Calculated properties

Task: estimate the HSE result for In substituting for Cd in chalcopyrite CdSnAs2 (I-42d) (25% In).
Answer: computed highest occupied to lowest unoccupied eigenvalue gap 0.000 eV

Task: estimate the HSE result for a Ni atom occupying a Cd lattice site in stannite-type CdCu2GeTe4 (1 out of 4) (remark: doubtful: the moment doesn't fit the electron count, so bands are partly filled on this k-mesh).
Answer: computed highest occupied to lowest unoccupied eigenvalue gap 0.000 eV, net magnetic moment of the simulation cell (spin only) 1.448 μ_B and largest on-site spin moment 1.015 μ_B

Task: estimate the HSE result for a neutral Sb-on-Br antisite in Ca3SbBr3 (Pm-3m) (28-atom cell).
Answer: computed highest occupied to lowest unoccupied eigenvalue gap 0.000 eV, net magnetic moment of the simulation cell (spin only) 2 μ_B and largest on-site spin moment 0.850 μ_B

Q: What does GGA-PBEsol give for Sb substituting for Te (site 2 of 2) in LaY2In3Te6 (C2/m) (1 in 18)?
A: The computed highest occupied to lowest unoccupied eigenvalue gap is 0.000 eV.

Task: estimate the HSE result for a Ba atom occupying a Rb lattice site (site 2 of 2) in Po3Rb2 (Cc) (1 out of 12).
Answer: computed highest occupied to lowest unoccupied eigenvalue gap 0.000 eV

Q: What does HSE give for a Cu atom occupying a Cd lattice site (site 4 of 4) in Cd6SeTe5 (R3) (1 out of 12)?
A: The computed highest occupied to lowest unoccupied eigenvalue gap is 0.000 eV.

Q: What does r2SCAN+rVV10 give for a neutral native W interstitial in SSe3W2 (P3m1) (48-atom simulation cell)?
A: The computed highest occupied to lowest unoccupied eigenvalue gap is 0.000 eV.